Computed values

| formula | symmetry | functional | result |
|---|---|---|---|
| bromapatite (Ca5(PO4)3Br) | - | r2SCAN | Ca root mean square displacement (1D RMSD) at 298 K 0.092 angstrom; P root mean square displacement (1D RMSD) at 298 K 0.073 angstrom; O root mean square displacement (1D RMSD) at 298 K 0.104 angstrom; Br root mean square displacement (1D RMSD) at 298 K 0.110 angstrom |
| trigonal NaMnCrF6 | P321, trigonal | r2SCAN+U | Na root mean square displacement (1D RMSD) at 298 K 0.116 angstrom; Mn root mean square displacement (1D RMSD) at 298 K 0.100 angstrom; Cr root mean square displacement (1D RMSD) at 298 K 0.094 angstrom; F root mean square displacement (1D RMSD) at 298 K 0.123 angstrom |
| orthorhombic GdOs2CP | Cmcm, orthorhombic | r2SCAN | Gd root mean square displacement (1D RMSD) at 298 K 0.066 angstrom; Os root mean square displacement (1D RMSD) at 298 K 0.066 angstrom; C root mean square displacement (1D RMSD) at 298 K 0.071 angstrom; P root mean square displacement (1D RMSD) at 298 K 0.064 angstrom |
| orthorhombic W3Mo | Immm, orthorhombic | r2SCAN | W root mean square displacement (1D RMSD) at 298 K 0.047 angstrom; Mo root mean square displacement (1D RMSD) at 298 K 0.047 angstrom |
| triclinic AgRh(PO4)2 | P-1, triclinic | r2SCAN | Ag root mean square displacement (1D RMSD) at 298 K 0.097 angstrom; Rh root mean square displacement (1D RMSD) at 298 K 0.062 angstrom; P root mean square displacement (1D RMSD) at 298 K 0.069 angstrom; O root mean square displacement (1D RMSD) at 298 K 0.095 angstrom |
| ScHf4N5 | I4/m | r2SCAN | Sc root mean square displacement (1D RMSD) at 298 K 0.056 angstrom; Hf root mean square displacement (1D RMSD) at 298 K 0.051 angstrom; N root mean square displacement (1D RMSD) at 298 K 0.060 angstrom |
| Cu2MnTe2 | F-43m | r2SCAN | Cu root mean square displacement (1D RMSD) at 298 K 0.151 angstrom; Mn root mean square displacement (1D RMSD) at 298 K 0.141 angstrom; Te root mean square displacement (1D RMSD) at 298 K 0.110 angstrom |
| hexagonal Hf | P63/mmc, hexagonal | r2SCAN | Hf root mean square displacement (1D RMSD) at 298 K 0.078 angstrom |
| orthorhombic CoFeO(PO4) | Pnma, orthorhombic | r2SCAN+U | Co root mean square displacement (1D RMSD) at 298 K 0.075 angstrom; Fe root mean square displacement (1D RMSD) at 298 K 0.072 angstrom; P root mean square displacement (1D RMSD) at 298 K 0.065 angstrom; O root mean square displacement (1D RMSD) at 298 K 0.088 angstrom |
| rhombohedral TaSb3S8 | R-3m, rhombohedral | r2SCAN+rVV10 | Ta root mean square displacement (1D RMSD) at 298 K 0.112 angstrom; Sb root mean square displacement (1D RMSD) at 298 K 0.111 angstrom; S root mean square displacement (1D RMSD) at 298 K 0.114 angstrom |
| orthorhombic CaH4C4O6 | C2221, orthorhombic | r2SCAN | Ca root mean square displacement (1D RMSD) at 298 K 0.097 angstrom; H root mean square displacement (1D RMSD) at 298 K 0.159 angstrom; C root mean square displacement (1D RMSD) at 298 K 0.099 angstrom; O root mean square displacement (1D RMSD) at 298 K 0.122 angstrom |
| monoclinic Lu3BiO3 | C2/m, monoclinic | r2SCAN | Lu root mean square displacement (1D RMSD) at 298 K 0.080 angstrom; Bi root mean square displacement (1D RMSD) at 298 K 0.084 angstrom; O root mean square displacement (1D RMSD) at 298 K 0.094 angstrom |
| monoclinic KLi3Fe(C2O4)3 | C2/c, monoclinic | r2SCAN+U | K root mean square displacement (1D RMSD) at 298 K 0.221 angstrom; Li root mean square displacement (1D RMSD) at 298 K 0.147 angstrom; Fe root mean square displacement (1D RMSD) at 298 K 0.123 angstrom; C root mean square displacement (1D RMSD) at 298 K 0.131 angstrom; O root mean square displacement (1D RMSD) at 298 K 0.148 angstrom |
| antiperovskite Sm3InN | - | r2SCAN | Sm root mean square displacement (1D RMSD) at 298 K 0.083 angstrom; In root mean square displacement (1D RMSD) at 298 K 0.088 angstrom; N root mean square displacement (1D RMSD) at 298 K 0.076 angstrom |
| orthorhombic TiIrSi | Pnma, orthorhombic | r2SCAN | Ti root mean square displacement (1D RMSD) at 298 K 0.074 angstrom; Ir root mean square displacement (1D RMSD) at 298 K 0.058 angstrom; Si root mean square displacement (1D RMSD) at 298 K 0.066 angstrom |
| cubic Ca2RuH6 | Fm-3m, cubic | r2SCAN | Ca root mean square displacement (1D RMSD) at 298 K 0.088 angstrom; Ru root mean square displacement (1D RMSD) at 298 K 0.069 angstrom; H root mean square displacement (1D RMSD) at 298 K 0.155 angstrom |